Calculated properties

r2SCAN meta-GGA run on Sn3Pd12W [P4/mmm, tetragonal] finished: W spin moment magnitude (with SOC) = 0.43 Bohr magnetons, net spin moment with SOC = 0.61 μB per formula unit
r2SCAN meta-GGA run on Zn2IrMn [P4/mmm, tetragonal] finished: Mn spin moment magnitude (with SOC) = 3.78 Bohr magnetons